DFT results

GaAlPSb [Pmc2_1], with the lattice vectors of GaAlAsSb by DFT (LDA) (remark: doubtful: the gap is so narrow that the bands may be crossed or inverted) → computed smallest direct gap 0.035 eV
PdTeO3 [P2_1/m], biaxial ε∥ = +1%, (001) plane by evGW0@r²SCAN → computed smallest direct gap 2.456 eV
Al3PSb2 [P3m1], +1.6% [0001] uniaxial strain by DFT-r2SCAN → computed smallest direct gap 0.637 eV